According to r²SCAN+rVV10, Sn2VO3(BO3) [P1, #1] has a unit cell volume of 133.1 Å³ and a number of atoms in the cell of 10.
According to DFT-r2SCAN, WMoN [P4/nmm] has a cell volume V of 71.64 Å³ and a number of formula units Z of 2.
At the r²SCAN+U level, Ti2V(PO4)3 [R3c, #161] shows a conventional cell volume (hexagonal axes, 108 atoms) of 1331 Å³.
At the DFT-r2SCAN level, Ni3Pd5Se2 [P1, #1] shows a unit cell volume of 142.3 Å³ and a number of atoms in the cell of 10.
At the DFT-r2SCAN level, Cu5As2 [Ibam, #72] shows a volume of the unit cell (28 atoms) of 376.0 Å³.
At the DFT-r2SCAN level, BaZn2ThO5 [P4/mmm, #123] shows a volume of the unit cell of 123.6 Å³ and a number of atoms in the cell of 9.
At the DFT-r2SCAN level, CsRbPtAs2 [Cmcm] shows a cell volume (20 atoms) of 644.8 Å³.
At the PET-OMat-S+D3(BJ) (machine-learned potential) level, CdZn5Te6 [R3m] shows a unit-cell volume (hexagonal axes, 36 atoms) of 1052 Å³.